At the HSE06 with spin-orbit coupling level, SnIn2BeAs2P2 (Fmm2, No. 42) shows an n-side electron DOS mass of 0.30 m₀ and a calculated offset of the lowest direct gap above the band gap of 0.00 eV.